Compound  Space group  Functional  Result
PtIr2Mg3Y2La  Amm2, no. 38  DFT-r2SCAN  elastic constant C44 33.5 GPa; elastic constant C55 47.3 GPa; elastic constant C66 43.7 GPa
Nb2Cu  Fmmm  DFT-r2SCAN  elastic constant C11 189 GPa; elastic constant C12 120 GPa; elastic constant C13 173 GPa; elastic constant C22 194 GPa; elastic constant C23 147 GPa; elastic constant C33 232 GPa
Ga8Fe4Sc  I4/mmm, no. 139  DFT-r2SCAN  elastic constant C11 202 GPa; elastic constant C12 67.7 GPa; elastic constant C13 48.7 GPa; elastic constant C33 221 GPa; elastic constant C44 53.1 GPa; elastic constant C66 45.5 GPa
orthorhombic calcium chloride  Pnnm, no. 58  r²SCAN+rVV10  elastic constant C44 13.5 GPa; elastic constant C55 10.1 GPa; elastic constant C66 33.5 GPa
RhW  Pmma, no. 51  DFT-r2SCAN  elastic constant C44 120 GPa; elastic constant C55 132 GPa; elastic constant C66 146 GPa
CaAsP  Pm  DFT-r2SCAN  elastic constant C44 43.8 GPa; elastic constant C55 27.3 GPa; elastic constant C66 43.6 GPa; elastic constant C15 -7.9 GPa; elastic constant C25 4.1 GPa; elastic constant C35 -4.4 GPa
AlSrGeH  P3m1, no. 156  DFT-r2SCAN  elastic constant C11 144 GPa; elastic constant C12 36.2 GPa; elastic constant C13 20.7 GPa; elastic constant C33 71.9 GPa; elastic constant C44 41.9 GPa; elastic constant C14 -15.2 GPa
W2CuBiO8  P-1, no. 2  DFT-r2SCAN  elastic constant C45 -14.1 GPa; elastic constant C46 0.1 GPa; elastic constant C56 8.9 GPa